Computed values

Zr3NiO (Cmcm) / DFT-r2SCAN / bulk modulus 162 GPa